Simulation summary

formula, symmetry, case, theory, result
MgSiSb2, #122, -, SevenNet-l3i5 (machine-learned potential), formation energy 0.0 eV per atom
SrAu2SiSSe3, #1, on the lattice of SrAg2SiSSe3, DFT (PBEsol), density of states within about 0.2 eV of the Fermi level 0.040 states/eV per atom